Calculated properties

Task: estimate the SevenNet-l3i5+D3(BJ) (machine-learned potential) result for LaSeCl in Pmmn, #59 (remark: doubtful: it relaxed to a cell whose proportions differ from the given one's by over 8%).
Answer: lowest optical phonon at the zone centre (negative if imaginary) 53.24 cm⁻¹

Task: estimate the DFT (PBEsol) result for FrAgCu$_2$Se$_2$ in C2/m, #12 (under biaxial strain of -2% in the (010) plane).
Answer: lowest optical phonon at the zone centre (negative if imaginary) 44.93 cm⁻¹, mean electronic relative permittivity 5.719 and long-wavelength refractive index (mean over directions) 2.391